Computed values

- CeLaTe$_6$ in Amm2: PBE+D3(BJ) conventional cell volume 487.9 Å³, number of atoms in the cell 16, volume per atom 30.50 Å³
- La$_8$P$_4$SeS$_2$ in C2/m: HSE06 conventional cell volume (Z = 2) 854.7 Å³
- MgCdHg2S4 in Cm: PBEsol conventional cell volume 391.2 Å³, number of formula units Z 2
- AuSbS$_2$ in P3m1: PW91 conventional cell volume (Z = 1) 107.3 Å³, volume per atom 26.84 Å³
- ZrNb$_2$MoGe$_4$ in R-3m: PET-OMAD-S (machine-learned potential) conventional cell volume (hexagonal axes, 24 atoms) 403.6 Å³
- CuSbAs$_2$ in I-42d: r2SCAN conventional cell volume 386.7 Å³, number of atoms in the cell 16, volume per atom 24.17 Å³
- TiZnGa in P-6m2: r2SCAN conventional cell volume (Z = 1) 45.16 Å³
- WTe$_2$ in Pnma: r2SCAN+D4 conventional cell volume 318.7 Å³, number of atoms in the cell 12
- Cd$_4$Sb$_2$Se in I4/mmm: PBEsol+D3(BJ) conventional cell volume 381.7 Å³, number of formula units Z 2, volume per atom 27.27 Å³
- BaSrHfZrO$_6$ in F-43m: MACE-MPA-0 (machine-learned potential) conventional cell volume 592.7 Å³, number of formula units Z 4, volume per atom 14.82 Å³
- SrCu$_2$O$_3$ in Cmmm: CHGNet 0.3.0 (machine-learned potential) conventional cell volume (12 atoms) 162.2 Å³
- sulvanite Cu3VS4 in P-43m: PET-OMat-S (machine-learned potential) conventional cell volume 158.6 Å³, number of atoms in the cell 8, volume per atom 19.82 Å³